DFT results

WC predicts that hexagonal diamond Si (remark: doubtful: it includes the strain energy of another functional's geometry) has an E − E(diamond structure) of 9.95 meV atom⁻¹.